Calculated properties

crystal & space group & theory & result \\
\hline
Heusler Cu2ZrAl & - & r2SCAN meta-GGA & volume of the unit cell (16 atoms) 238.7 Å³ \\
LaNi2Ga & P6_3/mmc & r2SCAN meta-GGA & cell volume V (8 atoms) 145.9 Å³ \\
orthorhombic SiP2 & Pbam & r2SCAN+rVV10 & volume of the unit cell (Z = 8) 495.8 Å³; volume per atom 20.66 Å³ \\
Pb2ZrTiO6 & I4/m & DFT (PBEsol) & conventional cell volume 259.6 Å³; number of atoms in the cell 20 \\
Bi2Ge2O7 & Fd-3m & DFT (PBE) & unit-cell volume 1090 Å³; number of formula units Z 8 \\
AgGa3As2Te2 & P-4m2 & SCAN+rVV10 & unit cell volume (8 atoms) 208.4 Å³ \\
InAl5As6 & Pmm2 & GFN1-xTB (tight binding) & volume of the unit cell (12 atoms) 267.3 Å³ \\
CsZnSb & F-43m & DFT-LDA & unit cell volume 385.6 Å³; number of formula units Z 4; volume per atom 32.13 Å³ \\
In2Al6Sb5As3 & P3m1 & PET-OMAD-S (machine-learned potential) & unit cell volume (16 atoms) 447.9 Å³ \\
KLiSO4 & F-43m & DFT (PBEsol) & cell volume V (28 atoms) 450.4 Å³ \\
La2CoSi3 & P6/mmm & r2SCAN meta-GGA & conventional cell volume (Z = 2) 252.7 Å³ \\
K2CaCl4 & C2/m & HSE06 hybrid DFT & unit cell volume (Z = 2) 418.5 Å³; volume per atom 29.89 Å³ \\
Cu3AsS4 & P-43m & r2SCAN meta-GGA & unit cell volume 145.4 Å³; number of atoms in the cell 8; volume per atom 18.18 Å³ \\
LaY2Rh9 & R-3m & r2SCAN meta-GGA & cell volume (hexagonal axes, 36 atoms) 626.4 Å³ \\
La3Ni2Ga3 & C2/m & r2SCAN meta-GGA & cell volume V (16 atoms) 357.0 Å³ \\
La12Mo11ReON35 & P1 & HSEsol & cell volume (60 atoms) 948.0 Å³ \\
AgTlSe & Pnma & PET-MAD-S 1.6 (machine-learned potential) & conventional cell volume (Z = 4) 300.2 Å³ \\
ZrI4 (zirconium(IV) iodide) & P2/c & PBE+D3(BJ) & unit cell volume 398.0 Å³; number of formula units Z 2 \\
Pt2Ni & P-3m1 & SevenNet-l3i5 (machine-learned potential) & unit cell volume 42.74 Å³; number of atoms in the cell 3 \\
Ta5NbMo6 & Immm & DFT (PBEsol) & volume of the conventional unit cell (24 atoms) 391.8 Å³; volume per atom 16.32 Å³ \\
V6AlGa & Amm2 & DFT (PBEsol) & unit-cell volume (16 atoms) 213.2 Å³ \\
WAl2 & Fm-3m & HSE06 hybrid DFT & unit cell volume 228.5 Å³; number of atoms in the cell 12 \\
CuInSSe & Cc & DFT (PBEsol) & unit-cell volume (Z = 4) 358.2 Å³ \\
BaAl2ZrO6 & R32 & DFT-LDA & cell volume V (hexagonal axes, 30 atoms) 316.8 Å³; volume per atom 10.56 Å³ \\